{"formula": "NbSbS2", "sg": "P-6m2, no. 187", "xc": "LDA", "net magnetic moment μ [μ_B/atom]": 0.00}
{"formula": "La2Th3Al3C", "sg": "P63/mcm", "xc": "r²SCAN+rVV10", "net magnetic moment μ [μ_B/atom]": 0.00}
{"formula": "SrVMnB6", "sg": "Imm2, no. 44", "xc": "r2SCAN", "net magnetic moment μ [μ_B/atom]": 0.00}
{"formula": "Ca2PdBe3", "sg": "R-3m", "xc": "r2SCAN", "net magnetic moment μ [μ_B/atom]": 0.00}
{"formula": "Li2CrO3", "sg": "C2/c", "xc": "r²SCAN+U", "net magnetic moment μ [μ_B/atom]": 0.00}
{"formula": "NaICl4", "sg": "C2/m, no. 12", "xc": "r2SCAN", "net magnetic moment μ [μ_B/atom]": 0.00}
{"formula": "Li3MgTeCl3", "sg": "R3m, no. 160", "xc": "r²SCAN+rVV10", "net magnetic moment μ [μ_B/atom]": 0.00}
{"formula": "CaPdO3", "sg": "R-3, no. 148", "xc": "r²SCAN+rVV10", "net magnetic moment μ [μ_B/atom]": 0.00}
{"formula": "LiZrRuRh", "sg": "F-43m", "xc": "r²SCAN+rVV10", "net magnetic moment μ [μ_B/atom]": 0.00}
{"formula": "NaAlS2", "sg": "I4/mcm", "xc": "PBEsol", "net magnetic moment μ [μ_B/atom]": 0.00}
{"formula": "Lu2Ni2Sn", "sg": "Immm", "xc": "r2SCAN", "net magnetic moment μ [μ_B/atom]": 0.00}
{"formula": "suanite (Mg2B2O5)", "xc": "PBE0", "net magnetic moment μ [μ_B/atom]": 0.00}
{"formula": "MgIn3", "sg": "Pm-3m, no. 221", "xc": "r2SCAN", "net magnetic moment μ [μ_B/atom]": 0.00}
{"formula": "BaCaIrH5", "sg": "P4/nmm, no. 129", "xc": "r2SCAN", "net magnetic moment μ [μ_B/atom]": 0.00}
{"formula": "YAg4Si2", "sg": "Cmmm", "xc": "r2SCAN", "net magnetic moment μ [μ_B/atom]": 0.00}
{"formula": "(Br2)(Cl2)(ICl3)", "sg": "P1", "xc": "rev-vdW-DF2", "net magnetic moment μ [μ_B/atom]": 0.00}
{"formula": "half-Heusler LuPdBi", "xc": "r2SCAN", "net magnetic moment μ [μ_B/atom]": 0.00}
{"formula": "alpha-Hg2MoO4", "sg": "C2/c", "xc": "r²SCAN+U", "net magnetic moment μ [μ_B/atom]": 0.00}
{"formula": "BaMnSbF", "sg": "P4/nmm", "xc": "r²SCAN+rVV10", "net magnetic moment μ [μ_B/atom]": 0.00}
{"formula": "CoNiB2", "sg": "Pmc2_1, no. 26", "xc": "r2SCAN", "net magnetic moment μ [μ_B/atom]": 0.00}
{"formula": "BaNiAc2O5", "sg": "Immm", "xc": "r²SCAN+U", "net magnetic moment μ [μ_B/atom]": 0.00}
{"formula": "NaBaAgC4", "sg": "R3m", "xc": "r2SCAN", "net magnetic moment μ [μ_B/atom]": 0.00}
{"formula": "RuMoCl6", "sg": "R3, no. 146", "xc": "r²SCAN+U", "net magnetic moment μ [μ_B/atom]": 0.00}
{"formula": "β-LiAsSe2", "xc": "PBE", "net magnetic moment μ [μ_B/atom]": 0.00}